Q: What does DFT (r2SCAN) give for Sr2Cu2HfS5 in C2/m?
A: The u_rms(Sr) along a at 298 K is 0.109 Å, the square root of the b-axis mean-square displacement of Sr at 298 K is 0.087 Å, the √⟨u_c²⟩ of Sr at 298 K is 0.149 Å, the u_rms(Cu) along a at 298 K is 0.109 Å, the square root of the b-axis mean-square displacement of Cu at 298 K is 0.120 Å and the √⟨u_c²⟩ of Cu at 298 K is 0.107 Å.

Task: estimate the DFT (r2SCAN) result for SrAgScSe3 in P21/m, monoclinic.
Answer: u_rms(Sc) along a at 298 K 0.099 Å, square root of the b-axis mean-square displacement of Sc at 298 K 0.094 Å, √⟨u_c²⟩ of Sc at 298 K 0.100 Å, u_rms(Se) along a at 298 K 0.106 Å, square root of the b-axis mean-square displacement of Se at 298 K 0.094 Å and √⟨u_c²⟩ of Se at 298 K 0.097 Å

Task: estimate the r²SCAN+rVV10 result for stannite-type Cu2CdSnTe4.
Answer: √⟨u_c²⟩ of Te at 298 K 0.113 Å and Te RMS displacement ⊥ c at 298 K 0.115 Å

Task: estimate the DFT (r2SCAN) result for TlMoO2(PO4) in Fddd.
Answer: u_rms(Tl) along a at 298 K 0.171 Å, square root of the b-axis mean-square displacement of Tl at 298 K 0.177 Å, √⟨u_c²⟩ of Tl at 298 K 0.176 Å, u_rms(Mo) along a at 298 K 0.096 Å, square root of the b-axis mean-square displacement of Mo at 298 K 0.085 Å and √⟨u_c²⟩ of Mo at 298 K 0.090 Å

Task: estimate the DFT (r2SCAN) result for Li4(OH)3Cl in P21/m, monoclinic.
Answer: u_rms(Li) along a at 298 K 0.134 Å, square root of the b-axis mean-square displacement of Li at 298 K 0.142 Å, √⟨u_c²⟩ of Li at 298 K 0.151 Å, u_rms(O) along a at 298 K 0.122 Å, square root of the b-axis mean-square displacement of O at 298 K 0.130 Å and √⟨u_c²⟩ of O at 298 K 0.140 Å

Task: estimate the r²SCAN+U result for YCrW2O8 in P2/c, monoclinic.
Answer: u_rms(W) along a at 298 K 0.053 Å, square root of the b-axis mean-square displacement of W at 298 K 0.057 Å, √⟨u_c²⟩ of W at 298 K 0.056 Å, u_rms(O) along a at 298 K 0.076 Å, square root of the b-axis mean-square displacement of O at 298 K 0.079 Å and √⟨u_c²⟩ of O at 298 K 0.080 Å

Task: estimate the r²SCAN+U result for KV(SO4)2 in R-3, rhombohedral.
Answer: √⟨u_c²⟩ of O at 298 K 0.138 Å and O RMS displacement ⊥ c at 298 K 0.107 Å

Q: What does DFT (r2SCAN) give for LiTaO2 in P63/mmc?
A: The √⟨u_c²⟩ of Li at 298 K is 0.100 Å, the Li RMS displacement ⊥ c at 298 K is 0.117 Å, the √⟨u_c²⟩ of Ta at 298 K is 0.049 Å, the Ta RMS displacement ⊥ c at 298 K is 0.041 Å, the √⟨u_c²⟩ of O at 298 K is 0.062 Å and the O RMS displacement ⊥ c at 298 K is 0.062 Å.

Q: What does r²SCAN+rVV10 give for Cs3OCl in Pnma, orthorhombic?
A: The u_rms(Cs) along a at 298 K is 0.168 Å, the square root of the b-axis mean-square displacement of Cs at 298 K is 0.168 Å, the √⟨u_c²⟩ of Cs at 298 K is 0.161 Å, the u_rms(O) along a at 298 K is 0.199 Å, the square root of the b-axis mean-square displacement of O at 298 K is 0.161 Å and the √⟨u_c²⟩ of O at 298 K is 0.171 Å.

Task: estimate the DFT (r2SCAN) result for Mg3V2O8 in Cmce, orthorhombic.
Answer: u_rms(Mg) along a at 298 K 0.071 Å, square root of the b-axis mean-square displacement of Mg at 298 K 0.081 Å, √⟨u_c²⟩ of Mg at 298 K 0.075 Å, u_rms(V) along a at 298 K 0.064 Å, square root of the b-axis mean-square displacement of V at 298 K 0.058 Å and √⟨u_c²⟩ of V at 298 K 0.060 Å

Task: estimate the DFT (r2SCAN) result for chalcopyrite ZnSiN2.
Answer: √⟨u_c²⟩ of Zn at 298 K 0.071 Å, Zn RMS displacement ⊥ c at 298 K 0.064 Å, √⟨u_c²⟩ of Si at 298 K 0.052 Å, Si RMS displacement ⊥ c at 298 K 0.051 Å, √⟨u_c²⟩ of N at 298 K 0.060 Å and N RMS displacement ⊥ c at 298 K 0.059 Å

Q: What does r²SCAN+rVV10 give for YPSe3S in P-1?
A: The u_rms(Se) along a at 298 K is 0.117 Å, the square root of the b-axis mean-square displacement of Se at 298 K is 0.136 Å, the √⟨u_c²⟩ of Se at 298 K is 0.135 Å, the u_rms(S) along a at 298 K is 0.123 Å, the square root of the b-axis mean-square displacement of S at 298 K is 0.114 Å and the √⟨u_c²⟩ of S at 298 K is 0.135 Å.

Q: What does DFT (r2SCAN) give for Na2CoSe2 in Ibam, orthorhombic?
A: The u_rms(Na) along a at 298 K is 0.167 Å, the square root of the b-axis mean-square displacement of Na at 298 K is 0.155 Å, the √⟨u_c²⟩ of Na at 298 K is 0.169 Å, the u_rms(Co) along a at 298 K is 0.120 Å, the square root of the b-axis mean-square displacement of Co at 298 K is 0.129 Å and the √⟨u_c²⟩ of Co at 298 K is 0.116 Å.

Q: What does DFT (r2SCAN) give for Sr2DySbO6 in P21/c?
A: The u_rms(Sr) along a at 298 K is 0.084 Å, the square root of the b-axis mean-square displacement of Sr at 298 K is 0.087 Å, the √⟨u_c²⟩ of Sr at 298 K is 0.085 Å, the u_rms(Dy) along a at 298 K is 0.060 Å, the square root of the b-axis mean-square displacement of Dy at 298 K is 0.060 Å and the √⟨u_c²⟩ of Dy at 298 K is 0.061 Å.

Q: What does DFT (r2SCAN) give for HoCuIn in P-62m, hexagonal?
A: The √⟨u_c²⟩ of Ho at 298 K is 0.085 Å, the Ho RMS displacement ⊥ c at 298 K is 0.086 Å, the √⟨u_c²⟩ of Cu at 298 K is 0.109 Å, the Cu RMS displacement ⊥ c at 298 K is 0.091 Å, the √⟨u_c²⟩ of In at 298 K is 0.095 Å and the In RMS displacement ⊥ c at 298 K is 0.083 Å.

Task: estimate the r²SCAN+U result for Sr2HfMoO6 in P21/c, monoclinic.
Answer: u_rms(Sr) along a at 298 K 0.082 Å, square root of the b-axis mean-square displacement of Sr at 298 K 0.088 Å, √⟨u_c²⟩ of Sr at 298 K 0.083 Å, u_rms(Hf) along a at 298 K 0.055 Å, square root of the b-axis mean-square displacement of Hf at 298 K 0.054 Å and √⟨u_c²⟩ of Hf at 298 K 0.054 Å

Task: estimate the DFT (r2SCAN) result for MgZrPd2Sb2 in I-42d, tetragonal.
Answer: √⟨u_c²⟩ of Mg at 298 K 0.098 Å, Mg RMS displacement ⊥ c at 298 K 0.100 Å, √⟨u_c²⟩ of Zr at 298 K 0.071 Å, Zr RMS displacement ⊥ c at 298 K 0.070 Å, √⟨u_c²⟩ of Pd at 298 K 0.080 Å and Pd RMS displacement ⊥ c at 298 K 0.079 Å

Task: estimate the DFT (r2SCAN) result for RbIn(SeO3)2 in Pnma.
Answer: u_rms(Rb) along a at 298 K 0.129 Å, square root of the b-axis mean-square displacement of Rb at 298 K 0.145 Å, √⟨u_c²⟩ of Rb at 298 K 0.149 Å, u_rms(In) along a at 298 K 0.090 Å, square root of the b-axis mean-square displacement of In at 298 K 0.079 Å and √⟨u_c²⟩ of In at 298 K 0.104 Å

Q: What does DFT (r2SCAN) give for K3Tm(PO4)2 in P21/m?
A: The u_rms(K) along a at 298 K is 0.109 Å, the square root of the b-axis mean-square displacement of K at 298 K is 0.120 Å, the √⟨u_c²⟩ of K at 298 K is 0.104 Å, the u_rms(Tm) along a at 298 K is 0.080 Å, the square root of the b-axis mean-square displacement of Tm at 298 K is 0.072 Å and the √⟨u_c²⟩ of Tm at 298 K is 0.075 Å.

Q: What does r²SCAN+U give for BiMnO(PO4) in P21/c?
A: The u_rms(Bi) along a at 298 K is 0.085 Å, the square root of the b-axis mean-square displacement of Bi at 298 K is 0.079 Å, the √⟨u_c²⟩ of Bi at 298 K is 0.082 Å, the u_rms(Mn) along a at 298 K is 0.083 Å, the square root of the b-axis mean-square displacement of Mn at 298 K is 0.089 Å and the √⟨u_c²⟩ of Mn at 298 K is 0.091 Å.

Q: What does r²SCAN+U give for Ba3MnSb2O9 in C2/c?
A: The u_rms(Sb) along a at 298 K is 0.065 Å, the square root of the b-axis mean-square displacement of Sb at 298 K is 0.066 Å, the √⟨u_c²⟩ of Sb at 298 K is 0.061 Å, the u_rms(O) along a at 298 K is 0.106 Å, the square root of the b-axis mean-square displacement of O at 298 K is 0.108 Å and the √⟨u_c²⟩ of O at 298 K is 0.103 Å.

Q: What does DFT (r2SCAN) give for Ni3Cu in P4/mmm?
A: The √⟨u_c²⟩ of Ni at 298 K is 0.066 Å, the Ni RMS displacement ⊥ c at 298 K is 0.066 Å, the √⟨u_c²⟩ of Cu at 298 K is 0.069 Å and the Cu RMS displacement ⊥ c at 298 K is 0.069 Å.

Q: What does r²SCAN+rVV10 give for RbNdTe2 in R-3m?
A: The √⟨u_c²⟩ of Rb at 298 K is 0.129 Å, the Rb RMS displacement ⊥ c at 298 K is 0.147 Å, the √⟨u_c²⟩ of Nd at 298 K is 0.119 Å, the Nd RMS displacement ⊥ c at 298 K is 0.104 Å, the √⟨u_c²⟩ of Te at 298 K is 0.111 Å and the Te RMS displacement ⊥ c at 298 K is 0.111 Å.

Task: estimate the DFT (r2SCAN) result for Li4Sr3Si2N6 in C2/m, monoclinic.
Answer: u_rms(Li) along a at 298 K 0.105 Å, square root of the b-axis mean-square displacement of Li at 298 K 0.115 Å, √⟨u_c²⟩ of Li at 298 K 0.103 Å, u_rms(Sr) along a at 298 K 0.097 Å, square root of the b-axis mean-square displacement of Sr at 298 K 0.096 Å and √⟨u_c²⟩ of Sr at 298 K 0.098 Å